DFT-HSE06 predicts that KRb3Sr4Bi4 [I4mm] (+3.6% biaxial strain in the (001) plane, other dimensions held) has an average nearest-neighbour interatomic distance of 3.531 Å, a shortest bond length from Sr to its first coordination sphere of 3.417 Å and a longest Sr bond length in the first coordination shell of 3.440 Å.
r²SCAN+rVV10 predicts that orthorhombic PO2F [P212121] has a d_NN(P–O) of 1.44 Å and a d_NN(P–F) of 1.52 Å.
DFT-r2SCAN gives triclinic AgPtY [P-1] an average QTAIM charge of Y of 1.75 e, an average QTAIM charge of Pt of -1.42 e and an average QTAIM charge of Ag of -0.34 e.
learned potential, on a structure that it relaxed and DFT didn't predicts that the (110) surface of tetragonal Ti2ZrGe [P42/n] has a machine-learning force field (MLFF) adsorption energy ΔE_ads of F at a geometry relaxed only with the MLFF of -2.57 eV.
DFT-HSE06 gives H_{i} in monoclinic WZnSr2O6 (remark: The perfect crystal gains by a distortion that a defect or a carrier set off in another calculation, so it is probably unstable at 0 K, and these numbers are for the undistorted form) an E(+/0) - E_VBM of 3.85 eV, an E_CBM - E(+/0) of 0.73 eV, an E(0/-) - E_VBM of 4.39 eV and an E_CBM - E(0/-) of 0.20 eV.
DFT-r2SCAN predicts that trigonal Pa2CmO6 [P-3m1] has a net magnetisation of 1 μB per formula unit, a saturation magnetisation μ_0M_s of 0.095 T and a spin polarization of the density of states at the Fermi level of 100 %.
DFT-HSE06 predicts that tetragonal AuRuSr2Si2 [P-4m2] (remark: doubtful: it includes the strain energy of another functional's geometry) has an enthalpy of formation of -0.46 eV/atom.
DFT-HSE06 predicts that WPd3 [I4/mmm] (+2% uniaxial strain along [110], other dimensions held) has a lowest q = 0 optical phonon frequency ν_opt (minus sign if imaginary) of 102.5 cm^-1.